Cs₂MgCl₄ (Pnma, #62), (101)-oriented surface, terminated by a half-occupied layer of Cl over a half-occupied layer of Cl and CsMg by r2SCAN+rVV10 => calculated Eg,surf 5.05 eV
rutile VO₂, up-up-down-down spin configuration by r²SCAN => density of states within about 0.4 eV of the Fermi energy 0.605 states/eV per atom, maximum local spin moment 0.964 Bohr magnetons, energy relative to the ferromagnetically initialized solution 92.11 meV per V atom
La₃Au₉In₂ (Immm, #71) by r²SCAN => shortest Au–Au bond length 2.71 Å, nearest-neighbour bond length d(Au–In) 2.78 Å, nearest-neighbour bond length d(La–Au) 3.24 Å
ZrTeS (Pm, #6) by r2SCAN+rVV10 => 450 nm reflectance 34 %, 550 nm reflectance 38 %, 633 nm reflectance 36 %, 650 nm reflectance 37 %
Cs₄Mg₃Br₂Cl₈ (Cmce, #64) by r²SCAN => theoretical density 3.28 g/cm^3, formation energy with respect to competing phases 3 meV atom⁻¹, atomisation energy per atom 3.44 eV per atom
Cd₄AsP₇ (P2, #3) by AM05 => calculated band gap Eg 0.8 eV
MnNb₂O₆ (P4₂/mnm, #136), lattice parameters set to CuNb₂O₆ values by HSE => maximum local spin moment 4.348 Bohr magnetons
AgCr₄NiSe₈ (F-43m, #216) by GGA-PBEsol (remark: doubtful) => density of states within about 0.4 eV of the Fermi energy 0.455 states/eV per atom, spin polarisation near the Fermi level 59.11 %, maximum local spin moment 2.678 Bohr magnetons
Nb₄SiTe₄ (Pbam, #55) by r2SCAN+rVV10 => mean atoms-in-molecules (AIM) charge on Nb 0.99 e, mean atoms-in-molecules (AIM) charge on Si -1.12 e, mean atoms-in-molecules (AIM) charge on Te -0.71 e
Zr₄CoAu (P4/mcc, #124) by r²SCAN => Fermi-level DOS projected onto Zr 4d orbitals (per eV per Zr atom) 1.01, Fermi-level DOS projected onto Co 3d orbitals (per eV per Co atom) 0.70, Fermi-level DOS projected onto Au 5d orbitals (per eV per Au atom) 0.090
La₃RuSi₃ (C2/m, #12) by r²SCAN => EFG tensor eigenvalue Vzz for Ru -3.59 ×10²¹ V/m², quadrupole asymmetry parameter for ruthenium 0.63, Ru quadrupolar coupling constant CQ (absolute value) 39.9 MHz, maximum ruthenium nuclear quadrupole resonance (NQR) frequency 11.2 MHz
Ca₂CrRuO₆ (P2₁/c, #14) by r2SCAN+U => K/G 1.89, speed of longitudinal sound waves 7.97 km s⁻¹, transverse sound velocity 4.44 km s⁻¹, mean acoustic wave velocity 4.95 km s⁻¹, T_Debye 661 K, amorphous limit of the lattice thermal conductivity 1.9 W m⁻¹ K⁻¹
wurtzite-stannite Cu₂ZnGeS₄ (Pmn2₁, #31), antisite Zn on the Ge sublattice (ZnGe) by r2SCAN with HSE06 band edges => number of unpaired electrons (q = 0) 0.00, number of unpaired electrons (q = -1) 1, number of unpaired electrons (q = -2) 0.00
WMo₂S₃Te₃ (Cm, #8), free-standing 2D crystal, number of layers: 1 by r2SCAN+rVV10 => cleavage energy 0.4 J/m²
LaNi4B (P6/mmm) by r2SCAN+rVV10 => bulk modulus B 161 GPa
CoIrCuGe (F-43m, #216) by r²SCAN => 4s-projected electron count per Ge site in the occupied bands 1.4, band center ε_4s − EF of occupied Ge states -10.39 eV, 4p-projected electron count per Ge site in the occupied bands 3.1, band center ε_4p − EF of occupied Ge states -5.20 eV
C11H13ClN2O (P-1) by r2SCAN+rVV10 => average electron effective mass 7.40 mₑ
RbBiO₃ (Pm-3m, #221) by r²SCAN => shear modulus μ 80 GPa, elastic modulus 191 GPa
SrGaIrO5 (C2/c) by r²SCAN (remark: With all its spins parallel, the crystal lies 26 meV per spin above this order in r2SCAN, which is far less than in the model. So its spins don't follow the model, and none of these values can be relied on) => Néel temperature 185 K, mean-field ordering temperature 292 K, Weiss constant θ -214 K, energy span of the magnon dispersion 119 meV, maximum spin-wave velocity 52 km s⁻¹, smallest spin wave velocity 26 km s⁻¹
ScMgRh₄Ga₂ (P4/mmm, #123) by r²SCAN => density of electronic states at εF 0.22 per eV per atom
Cu₂InAlSe₃S (P1, #1) by r²SCAN => elastic tensor component C11 91.5 GPa, elastic tensor component C12 56.6 GPa, elastic tensor component C13 58.4 GPa, elastic tensor component C22 92.6 GPa, elastic tensor component C23 58.4 GPa, elastic tensor component C33 92.7 GPa
LaCu (Pnma) by r²SCAN => EFG tensor eigenvalue Vzz for La 8.15 ×10²¹ V/m², quadrupole asymmetry parameter for lanthanum 0.24, La quadrupolar coupling constant CQ (absolute value) 40.6 MHz, maximum lanthanum nuclear quadrupole resonance (NQR) frequency 8.64 MHz, EFG tensor eigenvalue Vzz for Cu -6.39 ×10²¹ V/m², quadrupole asymmetry parameter for copper 0.21
Ta (Im-3m, #229), at 600 kelvin by r²SCAN => median mean free path of heat-carrying phonons 35 nm, median heat-carrier speed 2.1 km s⁻¹, κ-weighted median phonon relaxation time 11 ps
BaCrSeO₆ (C2, #5), neutral Ba self-interstitial (Baᵢ), 27-atom cell, μi = μi(pure element) by LDA (remark: doubtful: it includes the strain energy of another functional's geometry) => formation energy -1.9 eV
HfNb2CN2 (I4mm) by r2SCAN+D3(BJ)+SOC => density of states within about 0.2 eV of the Fermi energy 0.281 states/eV per atom
La₅Ag₄Zn (P4/mmm, #123), (001)-oriented surface, terminated by Ag over La and Zn by r²SCAN => work function 4.1 eV
Bi3Se4 (R-3m), at 0.5 GPa by r2SCAN+D3(BJ) => lattice parameter a 4.316 Å, lattice constant c 37.29 Å, theoretical density 7.810 g/cm^3, mean nearest-neighbour (NN) spacing 2.899 Å, minimum first-shell coordination distance d_min of Se 2.848 Å, longest Se–X distance (X = first-shell neighbor) 3.157 Å; vs measured: Bi3Se4 (rhombohedral, related to tetradymite, R-3m) at ambient pressure: a = 4.23, c = 40.5 Å (hexagonal axes, electron diffraction)
Ho2RhIn8 (P4/mmm) by r²SCAN => density of electronic states at εF 0.36 per eV per atom
Ba₂ScAgO₄ (P4/mmm, #123) by r²SCAN => min. optical phonon freq. at Γ (imag. as negative) 78.65 cm⁻¹, ε∞ (isotropic average) 4.475, directionally averaged long-wavelength refractive index 2.115, double refraction (ne − no) 0.075
HfVSeTe₃ (Pm, #6) by r2SCAN+SOC => density of states within about 0.2 eV of the Fermi energy 0.358 states/eV per atom, maximum local spin moment 1.783 Bohr magnetons, maximum magnitude of the site-projected orbital moment 0.009 Bohr magnetons
CdSiP₂ (I-42d, #122) by r²SCAN => theoretical density 3.96 g/cm^3, formation energy with respect to competing phases -114 meV atom⁻¹, atomisation energy per atom 3.42 eV per atom; vs measured: density = 4 g/cm³ (chalcopyrite)
In₂Ta₃Se₆ (R32, #155) by r²SCAN => bulk modulus B 28 GPa